formula & space group & functional & unit cell volume [Å³] & number of atoms in the cell \\
\hline
Ti3VC3N & Pmmm, No. 47 & r2SCAN & 77.04 & 8 \\